DFT results

- ordered Mg₀.₅Zn₀.₅S (space group Pna2₁, No. 33): r2SCAN unit cell volume 337.9 Å³, number of atoms in the cell 16
- lanthanum palladium hydride LaPdH₃ (space group Pm-3m, No. 221): r2SCAN unit cell volume 56.85 Å³, number of atoms in the cell 5, volume per atom 11.37 Å³
- lanthanum gold silicide LaAu₆Si₂ (space group P4/mmm, No. 123): SevenNet-l3i5 (machine-learned potential) unit cell volume 174.7 Å³, number of formula units Z 1
- indium yttrium aluminum nitride In₂YAl₂N₅ (space group I-4m2, No. 119): r2SCAN unit cell volume 276.0 Å³, number of formula units Z 2
- sodium vanadium oxide NaV₂O₄ (space group C2/c, No. 15): AM05 unit cell volume 313.3 Å³, number of atoms in the cell 28, volume per atom 11.19 Å³
- magnesium titanium carbide Mg₃TiC (space group P4/mmm, No. 123): r2SCAN unit cell volume 84.20 Å³, number of formula units Z 1
- YPdCu₂ intermetallic (space group Fm-3m, No. 225): SCAN+rVV10 unit cell volume 257.3 Å³, number of atoms in the cell 16
- T′-lanthanum cuprate (space group I4/mmm, No. 139): PET-OMat-S (machine-learned potential) unit cell volume (14 atoms) 203.9 Å³
- CsSSe₂V (space group P-1, No. 2): LDA unit cell volume 267.0 Å³, number of formula units Z 2, volume per atom 26.70 Å³
- calcite lutetium borate: HSE06 unit cell volume (hexagonal axes, Z = 6) 341.1 Å³
- AlGaIn₂S₂Se₄ (space group P1, No. 1): PET-OMat-S (machine-learned potential) unit cell volume 229.3 Å³, number of formula units Z 1
- zirconium tungsten sulfide ZrWS₄ (space group Pc, No. 7): PET-MAD-S 1.6 (machine-learned potential) unit cell volume 229.4 Å³, number of atoms in the cell 12